First-principles data

Compound; Symmetry; Case; observed; Method; Remark; Result
beta-Si3N4; P63/m; (0001) surface, 5.8 Å film; -; PBEsol; -; "mean distance to the nearest neighbour 1.670 Å; distance between the film's outermost nuclei 4.861 Å; shortest distance between two atoms 1.619 Å"
LiNbVF₆; P4₂nm, tetragonal; -; -; r2SCAN; -; "largest atomic moment 2.21 μB; magnetisation 0.53 T"
niccolite (nickel arsenide); -; -; -; PET-OMAD-S (machine-learned potential); -; bulk modulus 143 GPa
ZrPtGe; F-43m, cubic; uniaxial strain ∥ [110]: -3%, transverse dimensions constant; -; SevenNet-l3i5 (machine-learned potential); -; lowest optical phonon at the zone centre (negative if imaginary) 174.8 cm⁻¹
LaCCl; C2/m; -; -; r2SCAN+rVV10; -; exfoliation energy 13.3 meV/Å²
CaCoC; P4₂/mmc, tetragonal; -; -; r2SCAN; -; "largest atomic moment 1.66 μB; magnetisation 0.00 T; size of the spin polarisation at Fermi level 0.0 %; lead of parallel spins over the best other order -131 meV per magnetic atom"
Ni5Pd3; P4/mmm; -; -; r2SCAN; -; "largest atomic moment 0.93 μB; magnetisation 0.60 T; size of the spin polarisation at Fermi level 77 %; lead of parallel spins over the best other order 26 meV per magnetic atom"
Ba₂LaAg₅S₆; C2/m, monoclinic; -; -; HSE06; -; calculated band gap 2.2 eV
LaBi3S6; P21/m; -; -; r2SCAN; -; electronic permittivity 10.18
Lu2IrPd; P4/mmm; -; -; r2SCAN; the magnetic order is undecided; "largest atomic moment 0.20 μB; magnetisation 0.00 T; size of the spin polarisation at Fermi level 0.0 %; lead of parallel spins over the best other order -1 meV per magnetic atom"
Ta₆PdSb; Pm-3, cubic; -; -; r2SCAN; -; net moment 0.0 μB per atom
TlPb₂Te₂Cl; I4/mmm, tetragonal; -; -; r2SCAN; -; volume 35 Å³ per atom
MgPtTeO₆; P312, trigonal; -; -; r2SCAN+rVV10; -; "density 6.72 g/cm³; energy above competing phases 118 meV/atom; cohesive energy 4.40 eV/atom"
CuBe₃; I4/mmm, tetragonal; -; -; linear response in PBEsol; -; electron-phonon coupling λ 0.37
TlIClF; P2₁/m, monoclinic; -; -; r2SCAN; -; electronic permittivity 4.17
beta-osmium tetraphosphide; -; -; density 6.73 g/cm³ (h (triclinic), 298 K, X-ray density); r2SCAN; -; "density 6.66 g/cm³; energy above competing phases -35 meV/atom; cohesive energy 4.80 eV/atom"